r2SCAN + SOC run on strontium zinc tungstate (I4/m), mobile holes (h⁺) finished: absolute Seebeck coefficient S(T = 900 K) at doping level N = 1e+18 cm⁻³ = 824 uV/K, absolute Seebeck coefficient S(T = 900 K) at doping level N = 1e+19 cm⁻³ = 625 uV/K, absolute Seebeck coefficient S(T = 900 K) at doping level N = 1e+20 cm⁻³ = 427 uV/K, absolute Seebeck coefficient S(T = 900 K) at doping level N = 1e+21 cm⁻³ = 231 uV/K
r2SCAN + SOC run on RbAu3Se2 (P-3m1), mobile holes (h⁺) finished: absolute Seebeck coefficient S(T = 900 K) at doping level N = 1e+18 cm⁻³ = 625 uV/K, absolute Seebeck coefficient S(T = 900 K) at doping level N = 1e+19 cm⁻³ = 428 uV/K, absolute Seebeck coefficient S(T = 900 K) at doping level N = 1e+20 cm⁻³ = 241 uV/K, absolute Seebeck coefficient S(T = 900 K) at doping level N = 1e+21 cm⁻³ = 96 uV/K